C7H8N2OS (P21/c, No. 14) / r²SCAN+rVV10 / formation energy per atom: -0.12 eV atom⁻¹
MgZnMnF6 (P-31c, No. 163) / r²SCAN+U shifted to the HSE06 gap / ordinary index no at 589 nm (E ⊥ c): 1.48 / refractive index along the c axis at 589 nm: 1.47
Y2BiTe (R-3m) / DFT (PBEsol) / density of states N(E) averaged over approximately EF ± 0.4 eV: 0.416 states/eV per atom
Sc6RhIr5 (Cmmm, No. 65) / DFT (r2SCAN) / Sc 3d PDOS per atom integrated over occupied states: 1.8 / barycentre of the filled part of the Sc 3d band referenced to the Fermi energy: -3.07 eV / Rh 4d PDOS per atom integrated over occupied states: 8.4 / barycentre of the filled part of the Rh 4d band referenced to the Fermi energy: -2.97 eV / Ir 5d PDOS per atom integrated over occupied states: 8.1 / barycentre of the filled part of the Ir 5d band referenced to the Fermi energy: -3.22 eV
Na2S5 (Pnma, No. 62) / DFT (r2SCAN) / avg. Bader charge (Na): 0.87 e / avg. Bader charge (S): -0.35 e
rutile VO2 (P42/mnm, No. 136), at 4.5 GPa / DFT (PBEsol) / lowest zone-centre optic mode frequency (negative when imaginary): -229.6 1/cm
K4ZnBi2 (R-3m) / DFT (r2SCAN) (remark: doubtful) / mh* (harmonic average over directions): 1.489 m₀
C8H20N6NiS2 (P-1, No. 2) / hybrid DFT (HSE06) / calculated band gap: 3.62 eV